tetragonal Cu₂Pd₅Cr in I4/mmm by r2SCAN (remark: not the ground state) -> volume of the unit cell 223.9 Å³, number of formula units Z 2, volume per atom 13.99 Å³
SbAs in R3m by vdW-DF3-opt2 -> conventional cell volume (hexagonal axes) 157.1 Å³, number of atoms in the cell 6